DFT results

r2SCAN meta-GGA run on Hg3BeTe2S2 (Cmm2) finished: unit cell volume (16 atoms) = 433.9 Å³
r²SCAN+rVV10 run on barium strontium tin sulfide BaSrSnS4 (Ama2) finished: unit cell volume (28 atoms) = 806.1 Å³
PET-OMAD-S (machine-learned potential) run on rock-salt NaCl (Fm-3m) finished: unit cell volume (Z = 4) = 176.6 Å³
r2SCAN meta-GGA run on cesium calcium magnesium fluoride Cs4CaMg3F12 (R-3m) finished: unit cell volume (hexagonal axes, Z = 3) = 1006 Å³, volume per atom = 16.77 Å³
r²SCAN+rVV10 run on indium gallium selenide InGaSe3 (Cm) finished: unit cell volume = 267.6 Å³, number of formula units Z = 2
SevenNet-l3i5 (machine-learned potential) run on intermetallic FePd (R-3m) finished: unit cell volume (hexagonal axes, Z = 3) = 84.60 Å³
r2SCAN meta-GGA run on sodium tantalum oxide Na3TaO4 (Pmn2_1) finished: unit cell volume = 251.0 Å³, number of formula units Z = 2
DFT (PBE) run on B1 LaTe finished: unit cell volume = 272.5 Å³, number of formula units Z = 4
r2SCAN meta-GGA run on intermetallic Ba8Ag2In3 (Cmmm) finished: unit cell volume = 1165 Å³, number of atoms in the cell = 26
DFT (PBEsol) run on Al5GaSbAs5 (Pm) finished: unit cell volume (12 atoms) = 286.4 Å³, volume per atom = 23.87 Å³
r²SCAN-L run on Cu3Au-type Cu3Pt finished: unit cell volume = 51.12 Å³, number of formula units Z = 1
vdW-DF3-opt2 run on bismuth scandium selenide BiScSe3 (R3m) finished: unit cell volume (hexagonal axes, 15 atoms) = 392.2 Å³
HSE06+D3 run on Tl4H4Te3Se (P1) finished: unit cell volume = 353.9 Å³, number of formula units Z = 1
r²SCAN+SOC run on Zr2MoAu (Fm-3m) finished: unit cell volume (Z = 4) = 304.2 Å³, volume per atom = 19.01 Å³
r²SCANh run on strontium lead tin oxide Sr16PbSn7O32 (P2/m) finished: unit cell volume (Z = 1) = 835.5 Å³, volume per atom = 14.92 Å³
DFT (PBEsol) run on intermetallic W3Pb (Pm-3n) finished: unit cell volume (8 atoms) = 136.2 Å³, volume per atom = 17.02 Å³
Stillinger-Weber (force field) run on Cd7Se5Te2 (R3m) finished: unit cell volume (hexagonal axes, Z = 3) = 1234 Å³
r²SCAN+U run on Tl4SrMn3F12 (Im-3m) finished: unit cell volume (40 atoms) = 662.8 Å³
HSEsol run on Cs4LiSn8TeI3Cl16 (P1) finished: unit cell volume (Z = 1) = 1144 Å³
r²SCAN+rVV10 run on strontium calcium yttrium telluride Sr3CaY3Te8 (R-3m) finished: unit cell volume (hexagonal axes) = 1547 Å³, number of atoms in the cell = 45, volume per atom = 34.37 Å³
MACE-MPA-0 (machine-learned potential) run on Hg2OS (Cm) finished: unit cell volume = 354.9 Å³, number of atoms in the cell = 16, volume per atom = 22.18 Å³
HSE06+D3 run on cubic Laves phase Ir2Nd finished: unit cell volume = 425.5 Å³, number of atoms in the cell = 24
DFT (PBE) run on tungsten arsenide WAs (P6_3mc) finished: unit cell volume (4 atoms) = 70.07 Å³
DFT (PBEsol) run on VAu3 (P63/mmc) (remark: not the ground state) finished: unit cell volume = 131.0 Å³, number of atoms in the cell = 8